We ran DFT (r2SCAN) on Ta6Zn7 in R-3m and found that its CV,m at 50 K is 90 J/(mol K), its CV,m at 100 K is 213 J/(mol K), its CV,m at 200 K is 289 J/(mol K), its CV,m at 298 K is 307 J/(mol K), its CV,m at 600 K is 320 J/(mol K) and its CV,m at 1000 K is 322 J/(mol K). When NiP2S6 in C2 is calculated with r2SCAN+rVV10, the CV,m at 50 K is 36.9 J/(mol K), the CV,m at 100 K is 95.4 J/(mol K), the CV,m at 200 K is 160.2 J/(mol K), the CV,m at 298 K is 188.1 J/(mol K), the CV,m at 600 K is 214.2 J/(mol K) and the CV,m at 1000 K is 220.5 J/(mol K). When MgGaRhO4 (magnesium gallium rhodium oxide) in No. 74 is calculated with DFT (r2SCAN), the CV,m at 50 K is 9.1 J/(mol K), the CV,m at 100 K is 37.8 J/(mol K), the CV,m at 200 K is 93.1 J/(mol K), the CV,m at 298 K is 126.0 J/(mol K), the CV,m at 600 K is 159.6 J/(mol K) and the CV,m at 1000 K is 168.7 J/(mol K). When Co2FeS4 (cobalt iron sulfide) in No. 227 is calculated with DFT (r2SCAN), the CV,m at 50 K is 17.5 J/(mol K), the CV,m at 100 K is 65.8 J/(mol K), the CV,m at 200 K is 128.8 J/(mol K), the CV,m at 298 K is 151.2 J/(mol K), the CV,m at 600 K is 168.0 J/(mol K) and the CV,m at 1000 K is 172.2 J/(mol K). When Y4O4S3 in Amm2 is calculated with DFT (r2SCAN), the CV,m at 50 K is 37 J/(mol K), the CV,m at 100 K is 108 J/(mol K), the CV,m at 200 K is 194 J/(mol K), the CV,m at 298 K is 230 J/(mol K), the CV,m at 600 K is 262 J/(mol K) and the CV,m at 1000 K is 270 J/(mol K). When Mn2VSbO6 in P21/c is calculated with r2SCAN+U, the CV,m at 50 K is 25 J/(mol K), the CV,m at 100 K is 77 J/(mol K), the CV,m at 200 K is 153 J/(mol K), the CV,m at 298 K is 193 J/(mol K), the CV,m at 600 K is 232 J/(mol K) and the CV,m at 1000 K is 243 J/(mol K). We ran DFT (r2SCAN) on BaMn2AsP in No. 107 and found that its CV,m at 50 K is 40.0 J/(mol K), its CV,m at 100 K is 79.5 J/(mol K), its CV,m at 200 K is 109.0 J/(mol K), its CV,m at 298 K is 117.0 J/(mol K), its CV,m at 600 K is 122.5 J/(mol K) and its CV,m at 1000 K is 124.0 J/(mol K). When Tl2Ni(SO4)2·6H2O in P21/c is calculated with r2SCAN+U, the CV,m at 50 K is 118 J/(mol K), the CV,m at 100 K is 208 J/(mol K), the CV,m at 200 K is 329 J/(mol K), the CV,m at 298 K is 415 J/(mol K), the CV,m at 600 K is 561 J/(mol K) and the CV,m at 1000 K is 642 J/(mol K). When V2Co21B6 (vanadium cobalt boride) in No. 225 is calculated with DFT (r2SCAN), the CV,m at 50 K is 67 J/(mol K), the CV,m at 100 K is 273 J/(mol K), the CV,m at 200 K is 510 J/(mol K), the CV,m at 298 K is 606 J/(mol K), the CV,m at 600 K is 690 J/(mol K) and the CV,m at 1000 K is 710 J/(mol K). We ran DFT (r2SCAN) on BaCa2F6 (barium calcium fluoride) in No. 12 and found that its CV,m at 50 K is 52.2 J/(mol K), its CV,m at 100 K is 112.5 J/(mol K), its CV,m at 200 K is 177.3 J/(mol K), its CV,m at 298 K is 200.7 J/(mol K), its CV,m at 600 K is 217.8 J/(mol K) and its CV,m at 1000 K is 222.3 J/(mol K). We ran DFT (r2SCAN) on tin(IV) selenite (Sn(SeO3)2) in No. 205 and found that its CV,m at 50 K is 37.8 J/(mol K), its CV,m at 100 K is 80.1 J/(mol K), its CV,m at 200 K is 134.1 J/(mol K), its CV,m at 298 K is 166.5 J/(mol K), its CV,m at 600 K is 204.3 J/(mol K) and its CV,m at 1000 K is 216.9 J/(mol K). When zinc cobaltite (ZnCo2O4) in No. 227 is calculated with r2SCAN+U, the CV,m at 50 K is 8.4 J/(mol K), the CV,m at 100 K is 32.9 J/(mol K), the CV,m at 200 K is 84.0 J/(mol K), the CV,m at 298 K is 119.0 J/(mol K), the CV,m at 600 K is 156.8 J/(mol K) and the CV,m at 1000 K is 168.0 J/(mol K). We ran DFT (r2SCAN) on Mg4SnSi (magnesium tin silicide) in No. 166 and found that its CV,m at 50 K is 29.4 J/(mol K), its CV,m at 100 K is 81.6 J/(mol K), its CV,m at 200 K is 125.4 J/(mol K), its CV,m at 298 K is 138.0 J/(mol K), its CV,m at 600 K is 146.4 J/(mol K) and its CV,m at 1000 K is 148.8 J/(mol K). We ran DFT (r2SCAN) on Ni3GeSe2S2 in No. 5 and found that its CV,m at 50 K is 55.2 J/(mol K), its CV,m at 100 K is 113.6 J/(mol K), its CV,m at 200 K is 166.4 J/(mol K), its CV,m at 298 K is 183.2 J/(mol K), its CV,m at 600 K is 195.2 J/(mol K) and its CV,m at 1000 K is 197.6 J/(mol K). We ran DFT (r2SCAN) on L21 Co2VGa and found that its CV,m at 50 K is 12.8 J/(mol K), its CV,m at 100 K is 48.8 J/(mol K), its CV,m at 200 K is 81.6 J/(mol K), its CV,m at 298 K is 90.8 J/(mol K), its CV,m at 600 K is 97.6 J/(mol K) and its CV,m at 1000 K is 98.8 J/(mol K). We ran r2SCAN+U on Sr2HoMoO6 (strontium holmium molybdenum oxide) in No. 14 and found that its CV,m at 50 K is 43 J/(mol K), its CV,m at 100 K is 103 J/(mol K), its CV,m at 200 K is 172 J/(mol K), its CV,m at 298 K is 205 J/(mol K), its CV,m at 600 K is 236 J/(mol K) and its CV,m at 1000 K is 244 J/(mol K). When B19 MoIr in No. 51 is calculated with DFT (r2SCAN), the CV,m at 50 K is 11.6 J/(mol K), the CV,m at 100 K is 31.6 J/(mol K), the CV,m at 200 K is 44.0 J/(mol K), the CV,m at 298 K is 47.2 J/(mol K), the CV,m at 600 K is 49.2 J/(mol K) and the CV,m at 1000 K is 49.6 J/(mol K). When Ta5N6 in P63/mcm is calculated with DFT (r2SCAN), the CV,m at 50 K is 37 J/(mol K), the CV,m at 100 K is 89 J/(mol K), the CV,m at 200 K is 157 J/(mol K), the CV,m at 298 K is 202 J/(mol K), the CV,m at 600 K is 252 J/(mol K) and the CV,m at 1000 K is 266 J/(mol K). We ran DFT (r2SCAN) on B8O in Cm and found that its CV,m at 50 K is 0.9 J/(mol K), its CV,m at 100 K is 9.0 J/(mol K), its CV,m at 200 K is 46.8 J/(mol K), its CV,m at 298 K is 92.7 J/(mol K), its CV,m at 600 K is 171.9 J/(mol K) and its CV,m at 1000 K is 202.5 J/(mol K). We ran DFT (r2SCAN) on Ca2GaIrO6 (calcium gallium iridium oxide) in No. 14 and found that its CV,m at 50 K is 23 J/(mol K), its CV,m at 100 K is 79 J/(mol K), its CV,m at 200 K is 159 J/(mol K), its CV,m at 298 K is 197 J/(mol K), its CV,m at 600 K is 234 J/(mol K) and its CV,m at 1000 K is 243 J/(mol K). We ran r2SCAN+rVV10 on Ba2AsP in No. 8 and found that its CV,m at 50 K is 46.4 J/(mol K), its CV,m at 100 K is 76.0 J/(mol K), its CV,m at 200 K is 92.0 J/(mol K), its CV,m at 298 K is 96.0 J/(mol K), its CV,m at 600 K is 98.8 J/(mol K) and its CV,m at 1000 K is 99.6 J/(mol K). When BaMnGaF7 (barium manganese gallium fluoride) in No. 15 is calculated with r2SCAN+U, the CV,m at 50 K is 50 J/(mol K), the CV,m at 100 K is 112 J/(mol K), the CV,m at 200 K is 185 J/(mol K), the CV,m at 298 K is 215 J/(mol K), the CV,m at 600 K is 240 J/(mol K) and the CV,m at 1000 K is 246 J/(mol K). When CaAs2 (calcium arsenide) in No. 11 is calculated with DFT (r2SCAN), the CV,m at 50 K is 24.0 J/(mol K), the CV,m at 100 K is 50.7 J/(mol K), the CV,m at 200 K is 67.2 J/(mol K), the CV,m at 298 K is 71.1 J/(mol K), the CV,m at 600 K is 73.8 J/(mol K) and the CV,m at 1000 K is 74.4 J/(mol K). We ran DFT (r2SCAN) on Ba2EuNbO6 in C2/c and found that its CV,m at 50 K is 58 J/(mol K), its CV,m at 100 K is 119 J/(mol K), its CV,m at 200 K is 183 J/(mol K), its CV,m at 298 K is 212 J/(mol K), its CV,m at 600 K is 238 J/(mol K) and its CV,m at 1000 K is 245 J/(mol K). When fcc Ir in Fm-3m is calculated with DFT (r2SCAN), the CV,m at 50 K is 7.3 J/(mol K), the CV,m at 100 K is 17.5 J/(mol K), the CV,m at 200 K is 22.7 J/(mol K), the CV,m at 298 K is 23.9 J/(mol K), the CV,m at 600 K is 24.7 J/(mol K) and the CV,m at 1000 K is 24.8 J/(mol K). Experiment gives it a heat capacity of 24.9 J/(mol K) (300 K). When Sc3Co2Si3 (scandium cobalt silicide) in No. 63 is calculated with DFT (r2SCAN), the CV,m at 50 K is 23.2 J/(mol K), the CV,m at 100 K is 85.6 J/(mol K), the CV,m at 200 K is 152.8 J/(mol K), the CV,m at 298 K is 176.0 J/(mol K), the CV,m at 600 K is 192.8 J/(mol K) and the CV,m at 1000 K is 197.6 J/(mol K). When Sb4Se3S3 in No. 11 is calculated with r2SCAN+rVV10, the CV,m at 50 K is 100 J/(mol K), the CV,m at 100 K is 175 J/(mol K), the CV,m at 200 K is 224 J/(mol K), the CV,m at 298 K is 237 J/(mol K), the CV,m at 600 K is 246 J/(mol K) and the CV,m at 1000 K is 248 J/(mol K). We ran r2SCAN+rVV10 on copper(II) tetrachloroaluminate (CuAl2Cl8) in No. 14 and found that its CV,m at 50 K is 94 J/(mol K), its CV,m at 100 K is 161 J/(mol K), its CV,m at 200 K is 220 J/(mol K), its CV,m at 298 K is 244 J/(mol K), its CV,m at 600 K is 266 J/(mol K) and its CV,m at 1000 K is 272 J/(mol K). When Li5AlS4 (lithium aluminum sulfide) in No. 11 is calculated with DFT (r2SCAN), the CV,m at 50 K is 32 J/(mol K), the CV,m at 100 K is 98 J/(mol K), the CV,m at 200 K is 180 J/(mol K), the CV,m at 298 K is 213 J/(mol K), the CV,m at 600 K is 239 J/(mol K) and the CV,m at 1000 K is 246 J/(mol K). We ran DFT (r2SCAN) on spodiosite-type Ca2(AsO4)Cl and found that its CV,m at 50 K is 28.8 J/(mol K), its CV,m at 100 K is 80.0 J/(mol K), its CV,m at 200 K is 132.8 J/(mol K), its CV,m at 298 K is 157.6 J/(mol K), its CV,m at 600 K is 184.8 J/(mol K) and its CV,m at 1000 K is 193.6 J/(mol K). We ran r2SCAN+U on WMoF6 (tungsten molybdenum fluoride) in No. 148 and found that its CV,m at 50 K is 37.6 J/(mol K), its CV,m at 100 K is 86.4 J/(mol K), its CV,m at 200 K is 141.6 J/(mol K), its CV,m at 298 K is 167.2 J/(mol K), its CV,m at 600 K is 189.6 J/(mol K) and its CV,m at 1000 K is 196.0 J/(mol K). We ran DFT (r2SCAN) on Ag4TeO5 in No. 87 and found that its CV,m at 50 K is 76 J/(mol K), its CV,m at 100 K is 128 J/(mol K), its CV,m at 200 K is 184 J/(mol K), its CV,m at 298 K is 211 J/(mol K), its CV,m at 600 K is 238 J/(mol K) and its CV,m at 1000 K is 245 J/(mol K).